Calculations on BaSc₂S₂Se₂ (space group Cccm) with PET-OMAD-S (machine-learned potential) yield a conventional cell volume of 812.0 Å³, a number of formula units Z of 4 and a volume per atom of 29.00 Å³.
Calculations on Hf8BC7 (space group Fm-3m) with DFT-r2SCAN yield a conventional cell volume of 809.6 Å³ and a number of formula units Z of 4.
With MACE-MPA-0 (machine-learned potential), we obtain for LiCN (space group Pmmn) a conventional cell volume (6 atoms) of 67.84 Å³ and a volume per atom of 11.31 Å³.
With HSEsol, we obtain for LiAg2F6 (space group C2/c) a conventional cell volume (Z = 4) of 450.7 Å³.
With PBEsol+D3(BJ), we obtain for Al3AsP2 (space group P3m1) a conventional cell volume (6 atoms) of 124.8 Å³.
Calculations on B3 BeTe with PBEsol, at 300 K with vibrations, on the crystal relaxed again in that yield a conventional cell volume (Z = 4) of 178.4 Å³.
With r2SCAN+rVV10, we obtain for BaPbF₆ (space group Cmme) a conventional cell volume of 480.3 Å³ and a number of formula units Z of 4.
Calculations on B3N2P (space group I-4m2) with DFT-PBEsol yield a conventional cell volume of 91.15 Å³, a number of formula units Z of 2 and a volume per atom of 7.596 Å³.